First-principles data

Task: estimate the r2SCAN with spin–orbit coupling result for Cu₂MgSe₂ in R3̄m, no. 166 (remark: The undoped crystal's own electrons and holes change the coefficient by 10 μV/K or more up to 10¹⁸ per cm³ at 600 K and up to 10¹⁹ at 900 K, and the second set's often at heavier doping and lower temperature too. Those values, of which some even have their sign reversed, hang on the gap, and on giving electrons and holes the same relaxation time. r2SCAN usually makes a gap too narrow. HSE06 gives these bands a gap of 1.27 eV).
Answer: undoped carriers of each sign (600 K) 3e+16 per cm³ and undoped carriers of each sign (900 K) 6.1e+17 per cm³

Task: estimate the r2SCAN+U result for Sr₂Ca₂CuCo₃O₁₂ in Pm, no. 6.
Answer: site moments (Cu) -0.21 μB

Task: estimate the r²SCAN result for L12 NbRu₃ in Pm3̄m, no. 221.
Answer: root-mean-square Fermi velocity 5.77 10⁵ m/s, plasma frequency along a 7.86 eV, plasma frequency along b 7.86 eV and plasma frequency along c 7.86 eV

Task: estimate the r2SCAN and r2SCAN+rVV10 result for ZrTeS₂ in P2₁/m, no. 11.
Answer: electronic permittivity 14.1, ionic permittivity 9.95, refractive index 3.75, birefringence 2.093, reflectance below the gap 0.335 and electronic polarisability 18.1 Å³ per formula unit

Task: estimate the BLYP result for malayaite (CaSnSiO₅).
Answer: elastic constant C33 182 GPa, elastic constant C44 38.8 GPa and elastic constant C66 40.6 GPa

Q: What does HSE give for the random-alloy phase of Y₀.₇₅Gd₀.₂₅TiO₃ in Pnma, no. 62?
A: The computed band gap is 2.14 eV.

Q: What does r2SCAN+rVV10 give for Ga₂TeS₄ in I4/m, no. 87?
A: The band centre from the valence band top (filled shells, Te 5p) is -2.42 eV, the electrons per atom (filled shells, S 3p) is 4.5 and the band centre from the valence band top (filled shells, S 3p) is -3.06 eV.

Q: What does r2SCAN+rVV10 give for Cs₅HgBi₂ in C2/c, no. 15?
A: The computed least direct gap is 0.29 eV and the computed band gap with spin-orbit coupling is 0.16 eV.

Q: What does r²SCAN give for GaTaO₄ in C2/m, no. 12?
A: The highest phonon frequency is 1029 cm-1, the highest longitudinal phonon frequency at gamma is 1029 cm-1, the mean phonon frequency is 383 cm-1, the Debye temperature of the mean phonon frequency is 735 K, the widest phonon gap is 76 cm-1 and the zero point energy is 71.2 meV/atom.

Task: estimate the HSE result for the random-alloy phase of MgSiP₁.₅As₀.₅ in I4̄2d, no. 122.
Answer: computed band gap with spin-orbit coupling 1.88 eV and computed gap bowing 0.31 eV

Q: What does r2SCAN+rVV10 give for a neutral V(Zn) center in ordered Cd₀.₇₅Zn₀.₂₅Se in P4̄3m, no. 215 (Zn-rich chemical potentials)?
A: The unrelaxed formation energy is 4.05 eV and the change of net moment is 0.0 μB.

Q: What does HSE give for a V(Ge) center in CaGe₄O₉ in C2, no. 5 (Wyck. 4c, x/a = 0.22, y/b = 0.29, z/c = 0.32) (remark: further charges may be stable)?
A: The transition level above valence band (+4/+3) is 0.46 eV, the transition level below conduction band (+4/+3) is 4.70 eV, the transition level above valence band (+3/+2) is 1.14 eV, the transition level below conduction band (+3/+2) is 4.03 eV, the transition level above valence band (+2/0) is 2.32 eV and the transition level below conduction band (+2/0) is 2.84 eV.

Task: estimate the r2SCAN, for the best-conducting or the mean polarisation result for BaAgIn₂Sn in I4mm, no. 107 (remark: above a zero of ε1 at 1.11 eV that is too damped to count).
Answer: energy of the lowest plasmon for the best-conducting or the mean polarisation 10.80 eV

Task: estimate the r2SCAN+rVV10 with HSE06 band edges result for PbBrF(001) deposited on As₂Te₃(100).
Answer: valence offset (film less substrate) -2.68 eV

Q: What does MACE-MPA-0 (machine-learned potential) give for a Ti(In) center in zinc-blende InSb in F4̄3m, no. 216 (site fraction 1/16)?
A: The substitution energy is 0.79 eV.

Task: estimate the r2SCAN with spin–orbit coupling result for In2AlAsSe3 in Cm (remark: The undoped crystal's own electrons and holes change the coefficient by 10 μV/K or more up to 10¹⁸ per cm³ at 900 K, and the second set's often at heavier doping and lower temperature too. Those values hang on the gap, and on giving electrons and holes the same relaxation time. r2SCAN usually makes a gap too narrow. HSE06 gives these bands a gap of 1.36 eV).
Answer: undoped Seebeck coefficient (600 K) -524 μV/K and undoped Seebeck coefficient (900 K) -358 μV/K